- MnFeNi6 (space group P4/mmm): PBE total magnetization 9.69 μB per formula unit
- NdBiSbO4I (space group I4/mmm): PBEsol+SOC (remark: another spin order may be lower) total magnetization 2.91 μB per formula unit
- BaOsN (barium osmium nitride) (space group P4/mmm, No. 123): r²SCAN+D3 (remark: the magnetic order is undecided) total magnetization 0.00 μB per formula unit
- intermetallic YPd4Ga3 (space group R3, No. 146): r²SCAN total magnetization 0.00 μB per formula unit
- MnO2 (space group I4/m): r²SCAN+U total magnetization 0.00 μB per formula unit
- MnCo2Ni (space group P4/mmm): r²SCAN (remark: doubtful: it relaxed to a cell whose proportions differ from the given one's by over 8%; another spin order may be lower) total magnetization 7.79 μB per formula unit
- intermetallic RuCo3 (space group P-6m2, No. 187): PBEsol+SOC (remark: other calculations of this phase find no net moment) total magnetization 3.96 μB per formula unit
- Nb2Ni3Al (space group P63/mmc): r²SCAN total magnetization 2.53 μB per formula unit